At the r2SCAN+rVV10 level, CrSiS3 in P-1 shows a unit-cell volume of 381.0 Å³ and a number of atoms in the cell of 20. At the TM level, TaTi2SiC4 in P3m1 shows a unit-cell volume of 100.6 Å³, a number of formula units Z of 1 and a volume per atom of 12.57 Å³. According to r2SCAN+U+rVV10, CsCoCrCl6 in C2 has a unit-cell volume of 520.7 Å³ and a number of atoms in the cell of 18. At the PET-OMat-S (machine-learned potential) level, SrCaMgTe$_{3}$ in #15 shows a unit-cell volume of 780.1 Å³ and a number of formula units Z of 4. According to r²SCAN, KHg$_{4}$In$_{2}$ in #139 has a unit-cell volume (Z = 2) of 384.0 Å³ and a volume per atom of 27.43 Å³. At the rev-vdW-DF2 level, In$_{2}$ZrSe$_{3}$ in #11 shows a unit-cell volume (12 atoms) of 325.8 Å³. At the HSE level, Rb$_{2}$TiCl$_{4}$Br$_{2}$ in #139 shows a unit-cell volume of 557.7 Å³, a number of atoms in the cell of 18 and a volume per atom of 30.98 Å³. At the r²SCAN level, K$_{8}$Na$_{3}$Tl$_{13}$ in #166 shows a unit-cell volume (hexagonal axes, Z = 3) of 2508 Å³ and a volume per atom of 34.83 Å³. According to r²SCAN, Cs$_{2}$CaTiF$_{6}$ in #225 has a unit-cell volume (Z = 4) of 690.8 Å³. According to HSE, MgNa$_{2}$SnS$_{4}$ in #82 (remark: doubtful: it relaxed to a cell whose proportions differ from the given one's by over 8%) has a unit-cell volume of 416.4 Å³ and a number of atoms in the cell of 16. At the GGA-PBEsol level, spinel trizirconium tetranitride shows a unit-cell volume of 748.9 Å³, a number of atoms in the cell of 56 and a volume per atom of 13.37 Å³. According to GGA-PBE, VPt3BSi3 in P63/m has a unit-cell volume of 225.1 Å³, a number of formula units Z of 2 and a volume per atom of 14.07 Å³. At the DFT-LDA level, W$_{3}$As$_{4}$ in #139 shows a unit-cell volume (14 atoms) of 217.9 Å³. According to MS0, La6AlCrO2 in Fm-3m has a unit-cell volume (Z = 4) of 1019 Å³. At the PET-MAD-S 1.6 (machine-learned potential) level, Ta$_{4}$Mo$_{3}$ in #139 shows a unit-cell volume (Z = 2) of 238.2 Å³ and a volume per atom of 17.01 Å³. According to r²SCAN, Cs2K8U5O20 in C2/m has a unit-cell volume of 1283 Å³ and a number of atoms in the cell of 70.